Computed values

Ga$_2$Cu$_5$Sr (space group Immm, orthorhombic) by r2SCAN -> plasma frequency 5.60 eV, rms Fermi velocity 7.04 ×10⁵ m/s, resistivity times mean free path 11.6 ×10⁻¹⁶ Ω m², lowest plasma frequency 4.77 eV, highest plasma frequency 6.40 eV, resistivity times mean free path along best axis 9.20 ×10⁻¹⁶ Ω m²
AuPd$_6$Fe$_5$ (space group Immm, orthorhombic) by r2SCAN -> plasma frequency 5.38 eV, rms Fermi velocity 5.44 ×10⁵ m/s, resistivity times mean free path 13.2 ×10⁻¹⁶ Ω m², lowest plasma frequency 5.25 eV, highest plasma frequency 5.59 eV, resistivity times mean free path along best axis 11.1 ×10⁻¹⁶ Ω m²